formula, functional, computed smallest direct gap [eV]
rock-salt magnesium sulfide, DFT-HSE06, 4.89